Simulation summary

C₁₅H₁₂MoN₂O₆ in P-1 | HSE06 | calculated bandgap 1.9 eV
FeNi5 in P4/mmm | r²SCAN | calculated bandgap 0.0 eV
Pb₃Ag₂Br₈ in C2/m | r²SCAN+rVV10 | calculated bandgap 2.9 eV
Cu₂SrSiS₄ in I-42m | r²SCAN | calculated bandgap 1.7 eV; vs experiment: Cu2SrSiS4 (trigonal): band gap = 3.4 eV
Ba2ZrS4 in I4/mmm, on the r2SCAN+rVV10 structure | mTASK | calculated bandgap 1.5 eV
Sc4S4TeSe in C2/m | HISS+SOC | calculated bandgap 2.4 eV
ordered Cd₀.₅Zn₀.₅S in P3m1 | LDA | calculated bandgap 1.2 eV
BaSc₂Se₄O₁₂ in P-1 | HSE06 | calculated bandgap 5.6 eV